Calculated properties

At the r²SCAN level, the (001) surface of MgZnSi2As4 (space group I-4) (ending in half a plane of As over ZnSi and, on the other side, ending in half a plane of As over MgSi) shows a mean E_surf of 0.99 J m-2, an offset of occupied surface levels above the VB edge of 0.28 eV, a depth of empty surface states below the conduction band minimum of 0.53 eV and an average isotropic surface stress (positive = tensile) of 1.2 N/m.

According to r²SCAN, the (10-10) surface of Ca3Rh4Al12 (space group P63/mmc) (ending in half a plane of Ca over 4 Al) has a mean E_surf of 1.34 J m-2 and an average isotropic surface stress (positive = tensile) of 1.6 N/m.

At the r²SCAN level, a (0001)-oriented surface of Ti₃SiC₂ MAX phase (outermost layer Ti, subsurface C and, on the other side, outermost layer Si, subsurface Ti) shows a mean E_surf of 2.77 J m-2 and an average isotropic surface stress (positive = tensile) of -0.2 N/m.

According to r²SCAN, a (111)-oriented surface of B2 RuZr (outermost layer Ru, subsurface Zr and, on the other side, outermost layer Zr, subsurface Ru) has a mean E_surf of 2.59 J m-2 and an average isotropic surface stress (positive = tensile) of 2.5 N/m.

At the r²SCAN level, a (100)-oriented surface of Mg₄SrGe₂ (space group P4₂/mnm) (outermost layer Mg, subsurface Mg and Ge and, on the other side, outermost layer Sr, subsurface Mg) shows a mean E_surf of 0.92 J m-2 and an average isotropic surface stress (positive = tensile) of 0.4 N/m.

According to r²SCAN, a (110)-oriented surface of FeSi-type BeAu (outermost layer half a layer of Be, subsurface Be and, on the other side, outermost layer half a layer of Be, subsurface BeAu) has a mean E_surf of 1.36 J m-2 and an average isotropic surface stress (positive = tensile) of 0.7 N/m.

At the r²SCAN level, a (11-20)-oriented surface of FeMn₃Si₄ (space group R3) (outermost layer Si, subsurface MnSi and, on the other side, outermost layer Si, subsurface FeSi) shows a mean E_surf of 1.78 J m-2 and an average isotropic surface stress (positive = tensile) of 1.2 N/m.

According to r²SCAN, a (101)-oriented surface of Fe₄MnSiB₂ (space group I4/mcm) (outermost layer Fe, subsurface Si and, on the other side, outermost layer B, subsurface Fe) has a mean E_surf of 2.55 J m-2 and an average isotropic surface stress (positive = tensile) of 2.1 N/m.

According to r2SCAN+U, a (210)-oriented surface of cubic NiRbF₃ (outermost layer 0.5 F (out of NiF₂), subsurface RbF₀.₅ (out of RbF) and NiF₂ and, on the other side, outermost layer 0.5 F (out of RbF), subsurface NiF₁.₅ (out of NiF₂) and RbF) has a mean E_surf of 0.81 J m-2, an offset of occupied surface levels above the VB edge of 1.09 eV, a depth of empty surface states below the conduction band minimum of 1.23 eV and an average isotropic surface stress (positive = tensile) of 0.0 N/m.

According to r²SCAN, a (001)-oriented surface of Ga₄CuIr₃Sr₂ (space group P-4m2) (outermost layer Ga, subsurface IrCu and, on the other side, outermost layer Sr, subsurface Ir) has a mean E_surf of 1.13 J m-2 and an average isotropic surface stress (positive = tensile) of 1.4 N/m.

At the r²SCAN level, a (101)-oriented surface of Au₂NdGe₂ (space group I4/mmm) (outermost layer Au, subsurface Ge and, on the other side, outermost layer Nd, subsurface Au) shows a mean E_surf of 0.98 J m-2 and an average isotropic surface stress (positive = tensile) of 0.9 N/m.

At the r²SCAN level, the (001) surface of Tb2Ni2In (space group Cmmm) (ending in 2 Tb over Ni2In and, on the other side, ending in Ni2In over 2 Tb) shows a mean E_surf of 1.51 J m-2 and an average isotropic surface stress (positive = tensile) of 1.1 N/m.

According to r²SCAN, a (100)-oriented surface of C15 Ir₂Gd (outermost layer Gd, subsurface 2 Ir and, on the other side, outermost layer 2 Ir, subsurface Gd) has a mean E_surf of 2.16 J m-2 and an average isotropic surface stress (positive = tensile) of 2.4 N/m.

At the r²SCAN level, a (101)-oriented surface of Zr₈Si (space group I4/mmm) (outermost layer half a layer of Zr, subsurface 3 Zr and, on the other side, outermost layer half a layer of Zr, subsurface Zr₂Si) shows a mean E_surf of 1.80 J m-2 and an average isotropic surface stress (positive = tensile) of 1.7 N/m.

According to r²SCAN, the (01-12) surface of Hf2PtAl3 (space group R-3m) (ending in Hf over PtAl and, on the other side, ending in 2 Al over Hf) has a mean E_surf of 2.12 J m-2 and an average isotropic surface stress (positive = tensile) of 2.3 N/m.

At the r²SCAN level, a (10-11)-oriented surface of ZrHfN (space group P3m1) (outermost layer Zr, subsurface N and, on the other side, outermost layer Hf, subsurface N) shows a mean E_surf of 1.66 J m-2 and an average isotropic surface stress (positive = tensile) of 2.1 N/m.